Calculations on NaMo₃Se₃ (space group #176) with GFN1-xTB (tight binding) yield a unit cell volume of 264.1 Å³ and a number of formula units Z of 2.

Calculations on B2 IrAl with r²SCAN+D4 yield a unit cell volume (Z = 1) of 26.58 Å³ and a volume per atom of 13.29 Å³.

With r²SCAN+rVV10, we obtain for IrAsS₃ (space group #4) a unit-cell volume of 1600 Å³, a number of formula units Z of 16 and a volume per atom of 20.00 Å³.

Calculations on NpNbC₂ (space group #166) with r2SCAN yield a cell volume (hexagonal axes) of 157.3 Å³, a number of formula units Z of 3 and a volume per atom of 13.11 Å³.

With LDA, we obtain for Y3CuS6 (space group P-1) a cell volume of 204.8 Å³ and a number of formula units Z of 1.

Calculations on NiPdAu (space group #63) with r2SCAN yield a conventional cell volume (12 atoms) of 175.4 Å³ and a volume per atom of 14.62 Å³.

Calculations on AlB2-type ScB₂ with PBE yield a unit-cell volume (Z = 1) of 30.16 Å³.

With r2SCAN, we obtain for BaRhF₇ (space group #2) a cell volume (18 atoms) of 296.6 Å³.